tetragonal MgScNO in P4/mmm, -2.4% uniaxial strain parallel to [001] / PBEsol on HSE06 bands with spin–orbit coupling / electron mobility at 300 K (mean over directions) 415.6 cm²/(V s) / electron mobility at 300 K (across the stress, on average) 596.5 cm²/(V s)
tetragonal Al₃PSb₂ in I4̄m2, -3% isotropic strain within the (001) plane / PBEsol on HSE06 bands with spin–orbit coupling / electron mobility at 300 K (mean over directions) 317.6 cm²/(V s) / electron mobility at 300 K (in the strained plane, on average) 281.0 cm²/(V s) / electron mobility at 300 K (normal to the strained plane) 390.7 cm²/(V s) / hole mobility at 300 K (mean over directions) 1175 cm²/(V s) / hole mobility at 300 K (in the strained plane, on average) 1392 cm²/(V s) / hole mobility at 300 K (normal to the strained plane) 742.1 cm²/(V s)
monoclinic ordered InSe₀.₅S₀.₅ in Cm, +1% uniaxial strain parallel to [010] / PBEsol on HSE06 bands with spin–orbit coupling / electron mobility at 300 K (mean over directions) 163.2 cm²/(V s) / electron mobility at 300 K (along the stress) 123.8 cm²/(V s) / electron mobility at 300 K (across the stress, on average) 183.0 cm²/(V s) / hole mobility at 300 K (mean over directions) 108.6 cm²/(V s) / hole mobility at 300 K (along the stress) 102.1 cm²/(V s) / hole mobility at 300 K (across the stress, on average) 111.8 cm²/(V s)